{"compound": "tetragonal NbMoCr₂N₂", "space_group": "P4mm", "system": "(001) plane strained biaxially by -1.5%", "method": "WC", "DOS near EF (about ±0.2 eV) [states/eV per atom]": 0.411}
{"compound": "tetragonal ZrTiMoPd", "space_group": "P4mm", "method": "DFT (LDA)", "DOS near EF (about ±0.2 eV) [states/eV per atom]": 0.684, "Fermi velocity averaged over the Fermi surface [10⁵ m/s]": 3.418}
{"compound": "orthorhombic Ba₃IrO₅", "space_group": "Immm", "method": "vdW-DF-C09", "DOS near EF (about ±0.2 eV) [states/eV per atom]": 0.324}
{"compound": "orthorhombic CuAlF₅", "space_group": "Immm", "method": "DFT (PBEsol)", "DOS near EF (about ±0.2 eV) [states/eV per atom]": 0.226, "spin polarization ratio near the Fermi energy [%]": -99.99, "largest local spin magnetic moment μ_spin [μ_B]": 0.753}
{"compound": "GdAu2Si2", "space_group": "I4/mmm", "method": "HSE12s", "DOS near EF (about ±0.2 eV) [states/eV per atom]": 0.202, "spin polarization ratio near the Fermi energy [%]": -1.66, "largest local spin magnetic moment μ_spin [μ_B]": 7.123}
{"compound": "cubic YPt₄In", "space_group": "F-43m", "method": "hybrid DFT (HSE06)", "DOS near EF (about ±0.2 eV) [states/eV per atom]": 0.469, "GH [GPa]": 62.21, "VRH-averaged elastic modulus E [GPa]": 167.2, "stiffness matrix element C11 [GPa]": 234.0, "stiffness matrix element C12 [GPa]": 150.9, "stiffness matrix element C44 [GPa]": 81.54}
{"compound": "L12-ordered Fe₃Pt", "system": "(111) plane strained biaxially by +3%", "method": "DFT (LDA)", "DOS near EF (about ±0.2 eV) [states/eV per atom]": 1.250, "Fermi velocity averaged over the Fermi surface [10⁵ m/s]": 2.766, "spin polarization ratio near the Fermi energy [%]": -46.47, "largest local spin magnetic moment μ_spin [μ_B]": 2.650, "expt.": "unstrained Fe3Pt (ordered fcc, Pm-3m): ordered moment 2.7 μB (for Fe)"}
{"compound": "Hg3Sn2Se4Te", "space_group": "R3m", "method": "DFT (PBEsol)", "remark": "doubtful", "DOS near EF (about ±0.2 eV) [states/eV per atom]": 0.350}
{"compound": "rhombohedral Ag₅Cu₂", "space_group": "R-3m", "system": "(11-20) facet, film thickness 4.2 Å", "method": "DFT (r2SCAN)", "remark": "doubtful", "DOS near EF (about ±0.2 eV) [states/eV per atom]": 0.248}
{"compound": "tetragonal Ti₅WMn₄", "space_group": "P4/mmm", "method": "DFT (PBEsol)", "DOS near EF (about ±0.2 eV) [states/eV per atom]": 1.164, "GH [GPa]": 54.98, "VRH-averaged elastic modulus E [GPa]": 151.2, "stiffness matrix element C11 [GPa]": 317.5, "stiffness matrix element C12 [GPa]": 144.8, "stiffness matrix element C13 [GPa]": 147.4}
{"compound": "orthorhombic PtPd₅GeSi₂", "space_group": "Amm2", "system": "(010) facet, film thickness 5.6 Å", "method": "DFT (LDA)", "DOS near EF (about ±0.2 eV) [states/eV per atom]": 0.262}
{"compound": "Nb2CuCS2", "space_group": "P3m1", "method": "DFT (LDA)", "DOS near EF (about ±0.2 eV) [states/eV per atom]": 0.292}
{"compound": "ScZrRu2", "space_group": "Fm-3m", "method": "DFT (LDA)", "DOS near EF (about ±0.2 eV) [states/eV per atom]": 0.392, "Fermi velocity averaged over the Fermi surface [10⁵ m/s]": 7.026}
{"compound": "trigonal In₃Sb₂", "space_group": "P-3m1", "method": "SOGGA11", "DOS near EF (about ±0.2 eV) [states/eV per atom]": 0.360}
{"compound": "monoclinic CuAl₃", "space_group": "C2/c", "method": "AM05", "DOS near EF (about ±0.2 eV) [states/eV per atom]": 0.349}
{"compound": "orthorhombic PtTe₅", "space_group": "Cmmm", "system": "P = 4.5 GPa", "method": "DFT (r2SCAN)", "DOS near EF (about ±0.2 eV) [states/eV per atom]": 0.337}
{"compound": "BaPd2Sb2", "system": "(100) film, about 7 Å thick, with Cu for the outermost Pd", "method": "DFT (r2SCAN)", "remark": "doubtful", "DOS near EF (about ±0.2 eV) [states/eV per atom]": 0.466}
{"compound": "monoclinic TiSnSSe₃", "space_group": "Cm", "system": "(100) plane strained biaxially by -1%", "method": "HSE06+D3(BJ)", "DOS near EF (about ±0.2 eV) [states/eV per atom]": 0.133}
{"compound": "tetragonal Ti₄Mo", "space_group": "I4/m", "system": "(100) facet, film thickness 10.7 Å", "method": "DFT (r2SCAN)", "DOS near EF (about ±0.2 eV) [states/eV per atom]": 1.491}
{"compound": "cubic Pt₇Ni", "space_group": "Fm-3m", "system": "-2% uniaxial deformation along [111]", "method": "mBEEF", "DOS near EF (about ±0.2 eV) [states/eV per atom]": 1.468, "spin polarization ratio near the Fermi energy [%]": -27.54, "largest local spin magnetic moment μ_spin [μ_B]": 1.151}
{"compound": "tetragonal ScTiPd₆", "space_group": "P4/mmm", "system": "(001) plane strained biaxially by -2%", "method": "TPSS", "remark": "doubtful", "DOS near EF (about ±0.2 eV) [states/eV per atom]": 0.429}
{"compound": "tetragonal Nb₃CN₂", "space_group": "I4/mmm", "method": "DFT (LDA)", "DOS near EF (about ±0.2 eV) [states/eV per atom]": 0.433}
{"compound": "orthorhombic Cu₂GeTe₃", "space_group": "Imm2", "system": "(010) plane strained biaxially by -1%", "method": "DFT (r2SCAN)", "DOS near EF (about ±0.2 eV) [states/eV per atom]": 0.142, "ΔE vs. the undeformed cell [meV per atom]": 1.803, "average in-plane stress (tensile positive) [GPa]": -1.104}
{"compound": "tetragonal NiAu", "space_group": "P4/nmm", "method": "hybrid DFT (HSE06)", "remark": "doubtful: the cell isn't fully relaxed", "DOS near EF (about ±0.2 eV) [states/eV per atom]": 0.320, "spin polarization ratio near the Fermi energy [%]": -35.62, "largest local spin magnetic moment μ_spin [μ_B]": 1.041}
{"compound": "trigonal In₂O", "space_group": "P-3m1", "method": "hybrid DFT (HSE06)", "DOS near EF (about ±0.2 eV) [states/eV per atom]": 0.145}
{"compound": "tetragonal Ti₃Fe₄Sn", "space_group": "P4/mmm", "system": "at the lattice parameters of Ti₃Fe₄Ga", "method": "hybrid DFT (HSE06)", "DOS near EF (about ±0.2 eV) [states/eV per atom]": 0.070}
{"compound": "tetragonal RhCu₂In", "space_group": "P4/mmm", "system": "+1.2% uniaxial deformation along [001]", "method": "r2SCAN+D3(BJ)-ATM+SOC", "DOS near EF (about ±0.2 eV) [states/eV per atom]": 0.224, "Fermi velocity averaged over the Fermi surface [10⁵ m/s]": 7.133, "ΔE vs. the undeformed cell [meV per atom]": 0.888, "uniaxial stress (+ tensile, − compressive) [GPa]": 1.654}
{"compound": "Nb3Br8", "space_group": "P-3m1", "system": "sheet, 2 layers", "method": "DFT (LDA)", "DOS near EF (about ±0.2 eV) [states/eV per atom]": 0.485}
{"compound": "hexagonal YPd₂Al₃", "space_group": "P6/mmm", "method": "DFT (PBEsol)", "DOS near EF (about ±0.2 eV) [states/eV per atom]": 0.399, "GH [GPa]": 70.91, "VRH-averaged elastic modulus E [GPa]": 178.6, "stiffness matrix element C11 [GPa]": 202.0, "stiffness matrix element C12 [GPa]": 70.87, "stiffness matrix element C13 [GPa]": 78.53}
{"compound": "tetragonal Sr₂Sc", "space_group": "I4/mmm", "method": "HISS", "remark": "doubtful", "DOS near EF (about ±0.2 eV) [states/eV per atom]": 1.248}
{"compound": "rhombohedral CaRuPb₂O₆", "space_group": "R-3", "method": "r2SCAN+rVV10", "DOS near EF (about ±0.2 eV) [states/eV per atom]": 0.204, "spin polarization ratio near the Fermi energy [%]": 97.39, "largest local spin magnetic moment μ_spin [μ_B]": 1.339}
{"compound": "rhombohedral Pt₃Pd₄", "space_group": "R3", "method": "DFT (r2SCAN)", "DOS near EF (about ±0.2 eV) [states/eV per atom]": 1.833, "GH [GPa]": 50.67, "VRH-averaged elastic modulus E [GPa]": 141.3, "stiffness matrix element C11 [GPa]": 297.6, "stiffness matrix element C12 [GPa]": 189.6, "stiffness matrix element C13 [GPa]": 178.0}